Simulation summary

With r²SCAN+U, we obtain for BaLaCrTiO6 (Pmma, #51) an electron band mass of 1.80 mₑ.